AgMg<sub>6</sub>Sc in P4/mmm, no. 123
functional: r²SCAN
average Bader charge of Sc: 0.88 e
average Bader charge of Mg: 0.43 e
average Bader charge of Ag: -3.49 e

Ga<sub>5</sub>Y<sub>3</sub> in Pnma, no. 62
functional: r²SCAN
average Bader charge of Y: 1.56 e
average Bader charge of Ga: -0.94 e

Sc2Ta4Sn3C3 in C2/c
functional: r²SCAN
average Bader charge of Sc: 1.55 e
average Bader charge of Ta: 1.36 e
average Bader charge of Sn: -0.80 e
average Bader charge of C: -2.05 e

In<sub>2</sub>Rh<sub>6</sub>C in P4/mmm, no. 123
functional: r²SCAN
average Bader charge of Rh: -0.16 e
average Bader charge of In: 0.83 e
average Bader charge of C: -0.70 e

Zn<sub>4</sub>KSb<sub>3</sub>O<sub>12</sub> in R3, no. 146
functional: r²SCAN
average Bader charge of K: 0.87 e
average Bader charge of Zn: 1.36 e
average Bader charge of Sb: 3.04 e
average Bader charge of O: -1.29 e

AuNi<sub>2</sub>La<sub>5</sub> in I4/mcm, no. 140
functional: r²SCAN
average Bader charge of La: 0.97 e
average Bader charge of Ni: -1.45 e
average Bader charge of Au: -1.94 e

Al<sub>3</sub>ZnAc in I4mm, no. 107
functional: r²SCAN
average Bader charge of Ac: 1.52 e
average Bader charge of Zn: -1.42 e
average Bader charge of Al: -0.03 e

LaY3Rh4 in R-3m
functional: r²SCAN
average Bader charge of La: 1.30 e
average Bader charge of Y: 1.62 e
average Bader charge of Rh: -1.54 e

In<sub>3</sub>Co in P4<sub>2</sub>/mnm, no. 136
functional: r²SCAN
average Bader charge of Co: -0.47 e
average Bader charge of In: 0.16 e

In<sub>3</sub>LaSr<sub>2</sub> in Cmmm, no. 65
functional: r²SCAN
average Bader charge of Sr: 1.28 e
average Bader charge of La: 1.22 e
average Bader charge of In: -1.26 e

Tl<sub>4</sub>UO<sub>10</sub>P<sub>2</sub> in P4<sub>2</sub>/nmc, no. 137
functional: r²SCAN
average Bader charge of Tl: 0.82 e
average Bader charge of U: 3.09 e
average Bader charge of P: 3.84 e
average Bader charge of O: -1.41 e

Cu<sub>2</sub>NiMg<sub>3</sub> in Cmmm, no. 65
functional: r²SCAN
average Bader charge of Mg: 1.56 e
average Bader charge of Ni: -1.75 e
average Bader charge of Cu: -1.46 e